As3Ga7N3Sb [Imm2], [100] axis strained uniaxially by +2%
functional: DFT-r2SCAN
longitudinal stress in uniaxial tension (+) or compression (−): 1.350 GPa